CaLaO2I (#63), temperature: 300 | self-consistent phonons (a learned potential corrected by r2SCAN, on DFT's structure as the potential relaxed it when warm) | SCPH lowest static phonon frequency of the superlattice at 300 K with an interatomic potential corrected to the r2SCAN level: 13 cm-1 | static ω of the softest cell-doubling phonon (T = 300 K, SCPH, r²SCAN-corrected ML potential): 18 cm-1 | static-limit frequency of the softest q = 0 optical phonon at 300 K from SCPH with a machine-learned force field corrected to r²SCAN: 38 cm-1 | static frequency of the softest zone-centre optic mode, when that mode is polar, from SCPH at 300 K using an r²SCAN-corrected interatomic potential: 38 cm-1 | volume at 300 K from SCPH with an r2SCAN-corrected machine-learned potential: 23.63 Å³/atom
beta-brass (CuZn), at 12 GPa | r2SCAN | mean carrier speed at the Fermi energy: 14.19 10⁵ m/s | unscreened plasma energy averaged over polarisation directions: 10.13 eV | directionally averaged resistivity–mean free path product: 6.846 10⁻¹⁶ Ω m²
Be3OF4 (Amm2) | HSE06 | calculated lowest direct bandgap: 10.40 eV
SnGeTe2 (#8) | HSE06 | calculated E_gap: 0.58 eV
KFe4Sb12 (#204), double counting: fixed, kelvin: 600 | PBEsol+DMFT at 600 K with a fixed double counting | magnetic-ion share of the DMFT DOS at the gap edge where that share is smaller (0 if gapless or if a wide band sets the gap): 0.0 %
K2LiRhBr6 (#164) | r2SCAN+rVV10 | cell volume per atom: 28.3 Å³/atom
NH4BF4 (#216), element: B, hole: whole | r2SCAN, with a whole hole | first-inflection energy of the boron K absorption edge with a full 1s core hole: 198.7 eV | B K-edge first-peak energy with a full core hole: 199.1 eV | absorption cross-section at the first B K-edge peak with a full core hole: 32.629 Mb | energy of the strongest B K-edge peak (full core hole): 199.1 eV
Cu2SiSe3 (C2) | r2SCAN+rVV10 | cell volume per atom: 20.4 Å³/atom
CdZrF6 (cadmium hexafluorozirconate) (#148) | r2SCAN | electronic dielectric constant: 2.31
BaRhH3 (#221) | r2SCAN | net spin moment: 0.00 μB per atom
KNa5Bi2 (#166) | r2SCAN+rVV10 | calculated density: 4.17 g cm⁻³ | energy relative to competing phases: 7 meV atom⁻¹ | crystal binding energy relative to isolated atoms: 1.97 eV/atom
PdICl (P21/c) | HSE06 | calculated E_gap: 1.70 eV
Ru4AlSi3 (#146) | r2SCAN | net spin moment: 0.00 μB per atom
Al2PBi (R-3m) | PBEsol | minimum optical phonon frequency ω_min at the Γ point (imaginary modes negative): 84.06 cm-1
Rb7NaBaCu (#164) | r2SCAN | formation energy: 0.03 eV/atom
Zr3Nb2Ga3B(21-30) slab (#193) | r2SCAN | surface energy σ: 1.97 J m⁻²